crystal & space group & system & method & remark & result \\
\hline
Fe3 La1 Si2 & P63/mmc & - & DFT-r2SCAN & - & real part ε1 of the complex permittivity for 633 nm light -2.2; imaginary relative permittivity (2nk) at 633 nm 17 \\
Ca1 Ir2 Ti2 & I4/mmm & - & DFT-r2SCAN & - & ħω_p 3.34 eV; Fermi velocity vF (rms) 3.23 ×10⁵ m/s; ρ0λ product 16.0 ×10⁻¹⁶ Ω m²; smallest intraband plasma frequency 3.14 eV; maximum plasma energy ħω_p 3.71 eV; ρ × λ (best axis) 13.8 ×10⁻¹⁶ Ω m² \\
Mg2 Pd2 Zn15 & R-3m & - & DFT-r2SCAN & - & average net Bader charge per Mg atom 1.61 e; average net Bader charge per Pd atom -0.73 e; average net Bader charge per Zn atom -0.12 e \\
Dy5 In4 Ni2 & Pbam & - & DFT-r2SCAN & - & per-atom electron population of the occupied Dy(5d) states 2.2; occupied Dy 5d band centre relative to EF -2.09 eV; per-atom electron population of the occupied Ni(3d) states 8.9; occupied Ni 3d band centre relative to EF -1.95 eV; per-atom electron population of the occupied In(5s) states 1.1; occupied In 5s band centre relative to EF -5.89 eV \\
(KrF2)(ClF5) & P212121 & - & r2SCAN+rVV10 & - & E_f -0.52 eV/atom \\
Al6 F34 Na2 Sr7 & C2/m & - & DFT-r2SCAN & - & ν of the strongest IR band 589 1/cm; highest infrared intensity among the vibrational modes 1951 km/mol; combined IR intensity of all vibrational modes 13270 km/mol; highest LO frequency of the IR-active modes 715 1/cm \\
O4 S1 Sr1 & P21/c & at T = 600 K & DFT-r2SCAN & - & cubic force at classical thermal amplitudes (% of harmonic) 19 \\
In2 La3 Sr1 & Pmm2 & - & DFT-r2SCAN & - & distance between the nearest lanthanum and indium atoms 3.23 Å; closest La–La contact distance 3.29 Å; closest Sr–Sr contact distance 3.59 Å \\
Ag4 Ce1 Mg2 & I4/mmm & - & DFT-r2SCAN & - & ħω_p 4.36 eV; Fermi velocity vF (rms) 5.11 ×10⁵ m/s; ρ0λ product 14.5 ×10⁻¹⁶ Ω m²; smallest intraband plasma frequency 4.30 eV; maximum plasma energy ħω_p 4.49 eV; ρ × λ (best axis) 13.5 ×10⁻¹⁶ Ω m² \\
Hf1 Mn1 O6 Sn1 & P42nm & - & r2SCAN+U & - & energy offset ΔE to the next same-spin valence band 0.27 eV \\
Nb1 S4 & P4/mcc & - & DFT-r2SCAN & - & minimum principal-axis plasma energy ħω_p,min 2.26 eV; Ep,mid/Ep,max of the three principal plasma energies 0.52; planar-surface αs 63 %; visible light transmittance of a film 10 nm thick 48 %; −ε′/ε″ (633 nm) 0.00; reflectance R at λ = 633 nm 34 % \\
Cs2NaMoCl6 double perovskite & Fm-3m & - & r2SCAN+U+rVV10 & - & largest site-resolved magnetic moment 2.15 μB; magnetization 0.00 T; ferromagnetic stabilization energy relative to the lowest competing magnetic order -2 meV per magnetic atom \\
Amm2 BaTiO3(010) on P21/c La2Si2O7(011) & - & - & r2SCAN+rVV10 with HSE06 band edges & - & band offset VBM(film) − VBM(substrate) -0.34 eV; band offset CBM(film) − CBM(substrate) -3.78 eV \\
FeNi4Rh4 & I4/mmm & - & DFT-r2SCAN & - & magnetic moment 1.05 Bohr magnetons per atom \\
arsenopyrite-type RuSbS & - & - & r2SCAN+SOC & The undoped crystal's own electrons and holes change the coefficient by 10 μV/K or more up to 10¹⁹ per cm³ at 900 K, and the second set's often at heavier doping and lower temperature too. Those values hang on the gap, and on giving electrons and holes the same relaxation time. r2SCAN usually makes a gap too narrow. HSE06 gives these bands a gap of 1.49 eV & thermoelectric power of the undoped crystal at 600 K 213 μV/K; thermoelectric power of the undoped crystal at 900 K 93 μV/K \\
Y2Pd6P3 & P-62m & - & DFT-r2SCAN & - & zz component of the Y electric-field-gradient tensor in its principal axis system 3.80 ×10²¹ V/m²; EFG asymmetry (Y) 0.00; zz component of the P electric-field-gradient tensor in its principal axis system 0.65 ×10²¹ V/m²; EFG asymmetry (P) 0.44 \\
K2 Mg1 P2 Rb2 & R-3m & constrained to the Rb2K2CdP2 lattice & DFT-PBEsol & - & GH 7.30 GPa; E_VRH 19.09 GPa; stiffness matrix element C11 28.70 GPa; stiffness matrix element C12 12.12 GPa; stiffness matrix element C13 7.17 GPa \\
Ru4 Sb1 Zr3 & R-3m & - & DFT-r2SCAN & - & ρλ product along the least favorable axis 26.3 ×10⁻¹⁶ Ω m²; current spin polarization 46 % \\
Rb3HSe2O8 & C2/c & - & DFT-r2SCAN & - & E above hull 0.0 meV atom⁻¹; atomization energy per atom 3.69 eV/atom; ρ 3.75 g/cm3 \\
ZrAl3-type Pd3In & I4/mmm & - & WC & doubtful: the average over energy may be far from the value at the Fermi level itself, and can even change the other way & D(E) averaged from about 0.2 eV below to about 0.2 eV above EF 0.439 states/eV per atom \\
Ce1 O6 Rb2 Sb2 & C2/m & - & r2SCAN+SOC & - & r²SCAN energy gap with spin-orbit interaction 1.89 eV \\
C3 Nb2 W2 & C2/m & - & DFT-r2SCAN & - & E_f -0.37 eV/atom \\
TmBi2O4Br & P4/mmm & +0.75% biaxial strain in the (001) plane & v2-sregTM & - & D(E) averaged from about 0.2 eV below to about 0.2 eV above EF 0.646 states/eV per atom; near-EF spin polarization -100 %; largest local spin magnetic moment μ_spin 1.913 μB \\
cubic ZrN(100)/tetragonal ZrSiO4(110) junction & - & - & r2SCAN+rVV10 & - & minimum atom–atom distance between film and substrate 2.20 Å; interface dipole -1.88 eV \\
CsCl-type TiCo & - & - & DFT-r2SCAN & - & real part ε1 of the complex permittivity for 633 nm light 14; imaginary relative permittivity (2nk) at 633 nm 18 \\
RbNpBr6 & C2/m & - & DFT-HSE06 & - & calculated energy gap 1.44 eV \\
O12 Rh1 Ru2 Sr6 & C2/m & - & DFT-r2SCAN & - & orbital-resolved DOS at EF for Sr 4d (eV⁻¹ per Sr atom) 0.010; orbital-resolved DOS at EF for Rh 4d (eV⁻¹ per Rh atom) 0.22; orbital-resolved DOS at EF for Ru 4d (eV⁻¹ per Ru atom) 0.44; orbital-resolved DOS at EF for O 2p (eV⁻¹ per O atom) 0.041 \\
Ti4NbGa3 & I4/mmm & - & DFT-PBEsol & - & lowest ω_opt(Γ) (< 0 if imaginary) 124.2 1/cm \\
Au1 Cs1 Np1 Te3 & Cmcm & - & r2SCAN+rVV10 & - & mean energy of the filled neptunium 5f states measured from the valence band edge -0.97 eV; per-atom electron population of the occupied Te(5s) states 1.7; mean energy of the filled tellurium 5s states measured from the valence band edge -10.68 eV; per-atom electron population of the occupied Te(5p) states 4.5; mean energy of the filled tellurium 5p states measured from the valence band edge -2.04 eV \\
Cl6 Hg2 Rb1 Tl1 & C2/c & - & r2SCAN+rVV10 & - & zz component of the Rb electric-field-gradient tensor in its principal axis system -2.21 ×10²¹ V/m²; EFG asymmetry (Rb) 0.32; Rb NQCC (absolute value) 7.14 MHz; highest-frequency Rb NQR line 3.63 MHz; zz component of the Tl electric-field-gradient tensor in its principal axis system -8.65 ×10²¹ V/m²; EFG asymmetry (Tl) 0.18 \\
C38H30Cl2O2P2Ru & P-1 & - & r2SCAN+rVV10 & - & m*h (∥ [111]) 16 m0 \\
cubic Ir2P(100)/cubic HfMo2(100) junction & - & - & r2SCAN+rVV10 & - & interface separation energy 5.59 J m⁻²; minimum atom–atom distance between film and substrate 2.52 Å; V_CPD 1.52 eV \\